Co2WGe2 in Fmmm / DFT (LDA) / unit cell volume 259.2 Å³ / number of formula units Z 4 / volume per atom 12.96 Å³
SrCaMgH6 in P3m1 / LAK / conventional cell volume (9 atoms) 102.5 Å³
Ba4Sb2IBr in R-3m / r²SCAN+rVV10 / unit cell volume (hexagonal axes) 1040 Å³ / number of formula units Z 3 / volume per atom 43.34 Å³
In2IBr in Fm-3m / r²SCAN+rVV10 / cell volume (16 atoms) 530.7 Å³
ordered Ga0.4Al0.6As in C2 / DFT-PBEsol / unit cell volume 456.7 Å³ / number of atoms in the cell 20 / volume per atom 22.84 Å³
Y4Al2O in I4/mmm / r²SCAN+rVV10 / unit cell volume (Z = 2) 334.7 Å³
TiSn3S4Te4 in C2 / MACE-MPA-0 (machine-learned potential) / unit-cell volume 674.9 Å³ / number of formula units Z 2
HfZrTiSiO8 in P2 / DFT-PBEsol / unit cell volume (Z = 1) 142.6 Å³